First-principles data

Within r2SCAN, YN$_3$O$_9$ in #146 is found to have a total spin moment per formula unit of 0.00 μB. Within r2SCAN, Al$_2$Co in #227 is found to have a magnetic moment of 0.00 μB per formula unit. Within PBE, PdCr$_8$Si$_2$Sb$_4$ in #121 (remark: another spin order may be lower) is found to have a total magnetic moment of 10.98 μB/formula unit. Within r²SCAN+rVV10, V$_2$O$_5$ in #43 is found to have a net moment per formula unit of 0.00 μB. Within r²SCAN+rVV10, eta-TiNi3 in P63/mmc is found to have a M$_{tot}$ of 0.00 μB per formula unit. Within PBEsol, HfVO4 in I-4m2 (remark: another spin order may be lower) is found to have a total magnetic moment of 1.00 μB per formula unit. Sr$_4$As$_2$O in #139 was studied in r²SCANh, where its M$_{tot}$ equals 0.00 μB per formula unit. Within r²SCAN+rVV10, In$_2$Ba$_3$P$_4$ in #15 is found to have a net magnetic moment per f.u. of 0.00 μB. BaNiO2 in P3121 was studied in HSE06, where its magnetic moment equals 2.0 μB/formula unit. Within r2SCAN, Ni4Rh3Ir2 in C2/m is found to have a total magnetic moment per formula unit of 6.05 μB. Within HISS, UGa3 in Pm-3m is found to have a net magnetic moment of 0.00 μB per formula unit. Nb$_3$KSe$_6$ in #182 was studied in r2SCAN, where its magnetic moment equals 0.00 μB per formula unit.